Simulation summary

* AlBN2 (P-6m2, hexagonal): rev-vdW-DF2 volume of the unit cell (4 atoms) 45.76 Å³
* B20 RuSi: DFT-LDA unit-cell volume 101.4 Å³, number of atoms in the cell 8, volume per atom 12.68 Å³
* AgAu2Sn (P-6m2, hexagonal): DFT-LDA volume of the unit cell (4 atoms) 82.24 Å³, volume per atom 20.56 Å³
* Ba2O6RhRu (C2/m, monoclinic): r2SCAN meta-GGA conventional cell volume (Z = 4) 550.0 Å³
* SiSe (Cmc21): r2SCAN meta-GGA unit cell volume (Z = 4) 204.9 Å³, volume per atom 25.61 Å³
* MnO7V2 (P-1, triclinic): r2SCAN+U volume of the unit cell 315.8 Å³, number of formula units Z 2, volume per atom 15.79 Å³
* ReAl (Pm-3m): OFR2 unit cell volume (Z = 1) 27.95 Å³
* CdMgO2 (R-3m, rhombohedral): PBEsol+D3(BJ) conventional cell volume (hexagonal axes) 131.1 Å³, number of formula units Z 3, volume per atom 10.92 Å³
* FeO (C2/m): r2SCAN+U conventional cell volume (Z = 4) 83.12 Å³
* LiO4Re (Fd-3m, cubic): SevenNet-l3i5 (machine-learned potential) unit cell volume 693.6 Å³, number of atoms in the cell 48, volume per atom 14.45 Å³
* C2GePb3 (Cm, monoclinic): DFT (PBEsol) unit cell volume 533.3 Å³, number of formula units Z 4
* LaNbO4 (I41/a): PET-OMAD-S+D3(BJ) (machine-learned potential) volume of the conventional unit cell (24 atoms) 334.0 Å³, volume per atom 13.92 Å³
* AlIn3N4 (Amm2, orthorhombic): N12 conventional cell volume 232.4 Å³, number of formula units Z 2
* Cu2Se4ZnZr (Ama2, orthorhombic): r2SCAN meta-GGA cell volume V 684.2 Å³, number of formula units Z 4, volume per atom 21.38 Å³
* K2NdSe4Tb (P2/m, monoclinic): r2SCAN+rVV10 unit cell volume (8 atoms) 236.6 Å³
* H4O4Si (I41/a, tetragonal): r2SCAN+rVV10 cell volume V (Z = 4) 319.0 Å³, volume per atom 8.860 Å³
* CuSn2 (Fm-3m): MACE-MPA-0 (machine-learned potential) unit-cell volume (12 atoms) 280.7 Å³
* BaCo2Ga9 (P6/mmm, hexagonal): r2SCAN meta-GGA cell volume V 209.9 Å³, number of atoms in the cell 12
* SiGe (R3m): PET-OMat-S (machine-learned potential) unit cell volume (hexagonal axes) 1185 Å³, number of formula units Z 27
* C2Y (C2/m, monoclinic): r2SCAN meta-GGA unit cell volume (Z = 4) 158.5 Å³
* NaNbO3 (R3m): r2SCAN meta-GGA unit cell volume (hexagonal axes, Z = 3) 186.8 Å³, volume per atom 12.45 Å³
* Li7O24Ta7W (R3, rhombohedral): r2SCAN meta-GGA unit cell volume (hexagonal axes) 1259 Å³, number of atoms in the cell 117
* GeIn4Te7 (P-3m1, trigonal): rev-vdW-DF2 unit cell volume (12 atoms) 364.2 Å³
* CdHgS7Zn5 (R3m, rhombohedral): MACE-MPA-0+D3(BJ) (machine-learned potential) cell volume V (hexagonal axes) 886.5 Å³, number of formula units Z 3